- lead chlorocarbonate (Pb₂(CO₃)Cl₂) in P4/mbm: r2SCAN shifted to the HSE06 gap + spin-orbit coupling threshold energy for direct absorption of 1 per micrometer 3.97 eV, calculated absorption edge offset above Eg 0.16 eV, threshold energy for direct absorption of 10 per micrometer 4.32 eV, α_dir(589 nm) 0.00 per μm, ideal solar cell efficiency for a 0.5 μm thick absorber with direct absorption only 0.1 %